Calculated properties

According to r²SCAN+rVV10, AuCuRb2Br6 in I4/mmm, no. 139 has a shortest Cu–Br bond length of 2.32 Å, a shortest Au–Br bond length of 2.50 Å and a shortest Rb–Br bond length of 3.73 Å. At the DFT (PBEsol) level, GaInNa2Se4 in I-4, no. 82 (at 1 GPa) (remark: doubtful: it relaxed to a cell whose proportions differ from the given one's by over 8%) shows a cell volume per atom of 26.7 Å³ per atom. According to r²SCAN with HSE06 band edges, C on O's site in Cd2BeO3 in Cmc21 (site 8b at 0.14 0.19 0.55, in the growth that favours it most) (remark: further charges may be stable) has a defect formation energy of the +4 charge state for EF at the valence band edge of -2.87 eV. According to DFT (r2SCAN), the (1 0 0) surface of OsSmBa2O6 in Fm-3m, no. 225 (top layer O, then 2 Ba, from the bulk band edges) (remark: 4f levels left out) has a surface ionization potential of 2.83 eV. According to DFT (r2SCAN), SnSc5Se4 in I4/m, no. 87 has a heat of formation of -1.58 eV atom⁻¹. At the DFT (r2SCAN) level, NbCaO4 in P-1, no. 2 shows an elastic modulus c11 of 202 GPa, an elastic modulus c12 of 60.9 GPa, an elastic modulus c13 of 82.6 GPa, an elastic modulus c22 of 149 GPa, an elastic modulus c23 of 61.9 GPa and an elastic modulus c33 of 215 GPa. According to DFT (r2SCAN), ZnRh2Ti2 in Immm, no. 71 has a heat of formation of -0.57 eV atom⁻¹. According to DFT (r2SCAN), the 237Np Mössbauer resonance in NpMgS3 in P21/m, no. 11 has a Np isomer shift relative to NpAl2 of 1 mm/s. According to r²SCAN+rVV10 with HSE06 band edges, F-43m GaP(110) on Fm-3m BaS(100) has a valence band offset Ev(GaP) − Ev(BaS) of 0.425 eV and a conduction band offset Ec(GaP) − Ec(BaS) of -0.428 eV. At the r²SCAN with HSE06's shift level, amorphous As50Sn13Te37 (remark: a learned potential made the glass; this method failed a lab check: Tauc gap, between like materials) shows a calculated Tauc gap of 0.504 eV. According to DFT (r2SCAN), In3ZnLa in I-4m2, no. 119 has a ħω_p (intraband, unscreened) of 3.57 eV, an unscreened plasma energy (minimum over polarisation directions) of 2.83 eV, a lowest plasmon frequency of 11.73 eV, a LSPR quality factor −ε′/ε″ (λ = 633 nm) of 0.10, a solar absorptivity of the opaque material of 37 % and a light transmittance τv of a 10 nm layer of 16 %. At the DFT (r2SCAN) level, Ga6InP3As4 in R3m, no. 160 shows a calculated electronic band gap of 1.07 eV. According to DFT (r2SCAN), beryl (Al2Be3Si6O18) has a formation energy relative to the convex hull of 0.0 meV atom⁻¹, a cohesive energy per atom of 6.44 eV atom⁻¹ and a mass density of 2.63 g/cm³. In the lab, it shows a density of 2.72 g/cm³ (beryl, specific gravity). At the DFT (r2SCAN) level, dilute-limit Sc incorporation in Sn2Ni4Ca in I4/mcm, no. 140 (remark: it replaces Ca) shows a ΔH_soln (at solute saturation) of 0.68 eV and a volume change of -5.4 Å³ per solute atom. According to DFT (r2SCAN), Sn2Co2Sc2C in C2/m, no. 12 has an avg. Bader charge (Sc) of 1.59 e, an avg. Bader charge (Co) of -0.20 e, an avg. Bader charge (Sn) of -0.61 e and an avg. Bader charge (C) of -1.56 e. At the DFT (r2SCAN) level, Pd6Pt2Ge in P-1 shows a main component Vzz of the EFG tensor at Ge of 4.56 ×10²¹ V/m², an asymmetry parameter of the electric field gradient at Ge of 0.21, a magnitude of CQ(Ge) of 21.6 MHz and a highest-frequency Ge NQR line of 3.59 MHz. According to DFT (r2SCAN), CaSrOTe in P4/nmm, no. 129 has a main component Vzz of the EFG tensor at Te of 1.50 ×10²¹ V/m² and an asymmetry parameter of the electric field gradient at Te of 0.00. At the DFT (r2SCAN) level, CaY2Pd3 in P4/mmm shows a shortest Y–Pd bond length of 2.94 Å and a shortest Ca–Pd bond length of 3.15 Å. At the r²SCAN+U level, ZnMnO3 in R-3 (at 600 K) shows a cubic-to-harmonic force ratio in percent at classical thermal displacements of 19, a four-phonon percentage of the total scattering rate of heat-carrying phonons of 20 and a tunnelling contribution as a percentage of thermal conductivity of 10. According to DFT (r2SCAN), Hf2CrLi2S6 in C2/m, no. 12 has a shortest Cr–S bond length of 2.45 Å, a shortest Hf–S bond length of 2.52 Å and a shortest Li–S bond length of 2.62 Å. According to DFT (r2SCAN), Zn5Dy in P6/mmm, no. 191 has a Dy 5d projected DOS at the Fermi level (states/eV per Dy atom) of 0.82 and a Zn 3d projected DOS at the Fermi level (states/eV per Zn atom) of 0.007. According to DFT-LDA, AgNb3 in Pm-3n, no. 223 has a cell volume per atom of 17.0 Å³ per atom. According to DFT (r2SCAN), YSc3Zn2 in Pmc21 has a ρλ along the worst axis of 57.9 ×10⁻¹⁶ Ω m². According to HSE06+SOC, Bi3SeS3 in P21/m, no. 11 has an intrinsic conductivity per relaxation time σ/τ at room temperature along the least conductive axis of 53 ×10¹⁸ per Ω m s, an intrinsic conductivity per relaxation time σ/τ at 600 K along the least conductive axis of 49 ×10¹⁸ per Ω m s and an intrinsic conductivity per relaxation time σ/τ at 900 K along the least conductive axis of 46 ×10¹⁸ per Ω m s. At the MS-PBEl level, CsCl-type AlCo (+2% biaxial strain in the (111) plane) shows a DOS near EF (about ±0.2 eV) of 0.440 states/eV per atom, an average band velocity magnitude at EF of 2.736 10⁵ m/s, an E_strain of 12.22 meV atom⁻¹ and a mean in-plane stress σ∥ (positive = tensile) of 8.415 GPa. At the DFT (r2SCAN) level, Ca6N3HI2 in P-3m1, no. 164 shows an average Bader volume per Ca atom of 13.9 Å³, an average Bader volume per N atom of 22.4 Å³, an average Bader volume per H atom of 16.9 Å³ and an average Bader volume per I atom of 39.2 Å³. According to r²SCAN+U, Ti3HfO8 in P2/c, no. 13 has a shear elastic modulus of 89 GPa and a Young's modulus E of 236 GPa. At the r²SCAN+rVV10 level, C5H2Br2S3 in P21/c shows a DOS-weighted average of E − E_VBM over occupied Br 4p states of -3.41 eV. According to r²SCAN+rVV10, Ba3Zn2As2P2 in C2/m has an occupation n_4p per As atom of 4.4, an occupied As 4p band centre relative to EF of -2.47 eV, an occupation n_3p per P atom of 4.8 and an occupied P 3p band centre relative to EF of -2.37 eV. At the DFT (PBEsol) level, KHSO3 in P-1 (on the lattice of KHSeO3) shows an electron effective mass m* of 1.43 mₑ. According to DFT (r2SCAN), Cs2SnGe3O9 in P63/m (at 300 K) has a lattice component of thermal conductivity (κl) of 1.8 W m⁻¹ K⁻¹, a lattice thermal conductivity κl in the absence of isotopic disorder of 1.9 W m⁻¹ K⁻¹, a κph with boundary scattering for 100 nm grains of 1.5 W m⁻¹ K⁻¹, a lattice thermal diffusivity αL of 0.94 mm²/s, a CV of 1.95 MJ/(m³ K) and a mode-heat-capacity-weighted average anharmonic linewidth as a percentage of frequency of 3.3. At the DFT (r2SCAN) level, LiCs3Ge4 in Pnma, no. 62 shows a cell volume per atom of 35.4 Å³ per atom.